First-principles data

LaC$_2$/4H-SiC (0001) by r2SCAN with HSE06 band edges (remark: this method failed its lab check) -> Schottky barrier Φ$_n$ 1.19 eV, Schottky barrier Φ$_p$ 1.95 eV
rhombohedral YMo(BO$_3$)$_2$ [R$\bar{3}$, #148] by r2SCAN, quasi-harmonic to first order -> average linear CTE at room temperature (r2SCAN) 2.9 ppm/°C, linear thermal expansivity α averaged from 300 K to 1000 K using the r2SCAN meta-GGA 4.1 ppm/°C, average Grüneisen parameter at room temperature (r2SCAN) 0.57, isochoric temperature derivative of pressure at room temperature from r2SCAN 1.38 MPa/K
monoclinic Mg$_5$Au$_4$Zn$_2$ [C2/m, #12] by r2SCAN -> formation energy -0.40 eV atom⁻¹
trigonal Ba$_3$Bi$_2$TeO$_9$ [P$\bar{3}$c1, #165] by r2SCAN + spin-orbit coupling -> intrinsic Seebeck coefficient at 900 K -444 μV K⁻¹